DFT results

Q: What does r²SCAN give for YPdPt2 (P4/mmm)?
A: The interband ε2 (3 eV) is 22 and the interband ε2 (5 eV) is 9.8.

Q: What does r²SCAN give for L12 Rh<sub>3</sub>Zr?
A: The bulk modulus is 230 GPa.

Q: What does HSE06 give for triclinic Fe<sub>3</sub>Mn<sub>5</sub>Ca<sub>4</sub>Sr<sub>4</sub>O<sub>24</sub> (P1)?
A: The calculated gap of one spin is 2.24 eV.

Task: estimate the PET-OMat-S (machine-learned potential) result for hexagonal BaLiAs (P6<sub>3</sub>/mmc).
Answer: lowest optical phonon at the zone centre (negative if imaginary) 60.37 cm⁻¹

Task: estimate the r²SCAN+rVV10 result for triclinic C<sub>6</sub>H<sub>12</sub>FeN<sub>8</sub>O<sub>8</sub> (P-1).
Answer: electrons per atom (filled shells, Fe 3d) 6.5, band centre from the valence band top (filled shells, Fe 3d) -1.10 eV, electrons per atom (filled shells, C 2p) 2.3, band centre from the valence band top (filled shells, C 2p) -5.89 eV, electrons per atom (filled shells, O 2p) 4.7 and band centre from the valence band top (filled shells, O 2p) -5.30 eV

Task: estimate the MACE-MPA-0 (machine-learned potential) result for tetragonal ZrLa<sub>2</sub>O<sub>2</sub> (I4/mmm) (remark: doubtful: it relaxed to a cell whose proportions differ from the given one's by over 8%).
Answer: formation energy -1.94 eV per atom

Task: estimate the r²SCAN result for BaCu2Si3 (Cmcm).
Answer: bulk modulus 81 GPa

Q: What does r²SCAN+rVV10 give for orthorhombic Fe<sub>2</sub>CsS<sub>3</sub> (Cmcm)?
A: The net magnetic moment is 0.00 μB per atom.

Task: estimate the r²SCAN result for monoclinic LiKRbAs (P2<sub>1</sub>/m).
Answer: formation energy -0.58 eV per atom

Task: estimate the r²SCAN result for monoclinic HgCsF<sub>4</sub> (C2/c).
Answer: nearest neighbours (Hg–F) 2.04 Å and nearest neighbours (Cs–F) 2.94 Å

Q: What does r²SCAN+rVV10 with HSE06 band edges give for InSb(110) on FeSi(110)?
A: The valence offset (film less substrate) is 0.272 eV and the conduction offset (film less substrate) is -1.09 eV.

Task: estimate the r²SCAN result for MnRu2As (Fm-3m).
Answer: net magnetic moment 0.00 μB per atom

Q: What does r²SCAN+rVV10 shifted to the HSE06 gap give for Hf2ZrS6 (C2/m)?
A: The refractive index at 589 nm (at 35° from c) is 2.72, the refractive index at 589 nm (along b) is 3.32 and the refractive index at 589 nm (at 49° from a) is 3.33.

Task: estimate the r²SCAN result for monoclinic Ta<sub>2</sub>Zn<sub>2</sub>O<sub>7</sub> (C2/m) (remark: has imaginary modes).
Answer: most imaginary phonon frequency -99 cm-1, highest phonon frequency 1003 cm-1 and highest longitudinal phonon frequency at gamma 1003 cm-1

Task: estimate the r²SCAN result for tetragonal Al<sub>3</sub>Co<sub>2</sub>Mn (P4/mmm).
Answer: interband ε2 (3 eV) 9.8 and interband ε2 (5 eV) 9.4

Q: What does r²SCAN with HSE06 band edges give for F on S's site in Cu3PSe2S2 (Pmn21) (in the growth that favours it most)?
A: The formation energy with Fermi level at valence band top (charge -1) is 2.15 eV.

Q: What does r²SCAN give for orthorhombic PtMo<sub>3</sub>Nb<sub>4</sub> (Pmmm) (biaxial ε<sub>∥</sub> = +1.5%, (001) plane)?
A: The lowest optical phonon at the zone centre (negative if imaginary) is 79.49 cm⁻¹.

Q: What does r²SCAN with HSE06 band edges give for the v<sub>Be</sub> defect in orthorhombic Be<sub>2</sub>PN<sub>3</sub> (Cmc2<sub>1</sub>)?
A: The transition level above valence band (-1/-2) is 2.56 eV and the transition level below conduction band (-1/-2) is 3.77 eV.

Task: estimate the r²SCAN result for La4Sn2Sb (I-42d) (remark: the magnetic order is undecided).
Answer: largest atomic moment 0.08 μB, magnetisation 0.04 T, size of the spin polarisation at Fermi level 29 % and lead of parallel spins over the best other order 1 meV per magnetic atom

Q: What does r²SCAN+rVV10 shifted to the HSE06 gap give for monoclinic Sn<sub>3</sub>Li<sub>2</sub>Br<sub>8</sub> (C2/m)?
A: The onset of direct absorption at 1 per μm is 3.43 eV, the calculated onset above band gap is 0.28 eV, the onset of direct absorption at 10 per μm is 3.82 eV, the direct absorption at 589 nm is 0.00 per μm and the efficiency of an ideal solar cell 0.5 μm thick by direct absorption is 2.0 %.

Task: estimate the HSE06 result for C14H14N2O (P-1).
Answer: calculated band gap 2.83 eV

Task: estimate the r²SCAN result for Li5SbS (P4/mmm).
Answer: field gradient Vzz (Sb) 1.37 ×10²¹ V/m², field gradient's asymmetry (Sb) 0.00, quadrupole coupling size (Sb) 18.0 MHz, highest NQR line (Sb) 5.40 MHz, field gradient Vzz (S) 1.10 ×10²¹ V/m² and field gradient's asymmetry (S) 0.00

Q: What does LDA give for monoclinic GaInCl<sub>6</sub> (C2)?
A: The onset of strong absorption (10 per μm) is 4.114 eV, the reflectance at 589 nm is 13.02 %, the refractive index at 589 nm is 2.129, the extinction coefficient at 589 nm is 0.000, the refractive index at 193 nm is 2.507 and the extinction coefficient at 193 nm is 0.468.

Experiment gives SrF2 (Fm-3m) a formation enthalpy of -1214 kJ/mol (298 K).
Q: What does BEEF-vdW give for strontiofluorite (SrF<sub>2</sub>)?
A: The formation energy is -4.11 eV per atom.